Computed values

SevenNet-l3i5 (machine-learned potential) predicts that MnCu$_{14}$Ge in P4/mmm has an isotropic shear modulus μ (Hill approximation) of 31.63 GPa, a Hill Young's modulus E$_H$ of 88.42 GPa, an elastic stiffness c11 of 203.0 GPa, an elastic stiffness c12 of 99.63 GPa, an elastic stiffness c13 of 132.2 GPa and an elastic stiffness c33 of 163.3 GPa.
SevenNet-l3i5 (machine-learned potential) predicts that RbKNaCuF$_6$ in F$\bar{4}$3m has an isotropic shear modulus μ (Hill approximation) of 22.70 GPa, a Hill Young's modulus E$_H$ of 58.12 GPa, a maximum zone-centre vibrational frequency of the computational cell of 501.7 cm-1, a ΔH$_{mix}$ relative to K$_2$NaCuF$_6$ (Fm$\bar{3}$m) and Rb$_2$NaCuF$_6$ (Fm$\bar{3}$m) of 0.995 meV per atom, a Poisson's ratio (Voigt–Reuss–Hill average) of 0.280 and an isotropic aggregate V$_P$ of 4.549 km/s.